First-principles data

1. trigonal titanium tantalum niobium nitride Ti<sub>2</sub>TaNbN<sub>4</sub> [P3m1]: DFT (PBEsol) unit cell volume 98.82 Å³, number of formula units Z 1
2. tetragonal Mg<sub>2</sub>Zn<sub>3</sub>S<sub>4</sub>Se [I-4m2]: MACE-MPA-0+D3(BJ) (machine-learned potential) conventional cell volume 426.7 Å³, number of formula units Z 2
3. tetragonal intermetallic Sc<sub>2</sub>AuGa [P4/mmm]: r2SCAN meta-GGA cell volume 76.72 Å³, number of formula units Z 1
4. trigonal hafnium tungsten selenide HfW<sub>2</sub>Se<sub>8</sub> [P-3m1]: HSE06+D3 cell volume (Z = 1) 326.9 Å³, volume per atom 29.72 Å³